First-principles data

formula, space group, method, remark, result
NiCr2S2Cl4, P-1, r²SCAN+rVV10, the magnetic order is undecided, magnetic moment 4.00 μB/formula unit
Tc5RuSb, No. 123, DFT-r2SCAN, the magnetic order is undecided, net moment per formula unit 2.07 μB